Calculated properties

Compound; Space group; Theory; Result
NbCu2Co; P4/mmm, no. 123; DFT-r2SCAN; unit cell volume (4 atoms) 51.34 Å³
HfIrCu; Cmcm, no. 63; DFT-r2SCAN; "unit cell volume (12 atoms) 192.7 Å³; volume per atom 16.06 Å³"
Sc5Co2In4; Pbam, no. 55; DFT-r2SCAN; "unit cell volume 434.3 Å³; number of formula units Z 2"
Ni2AsSb; P-6m2, no. 187; SCAN; "unit cell volume 61.31 Å³; number of formula units Z 1"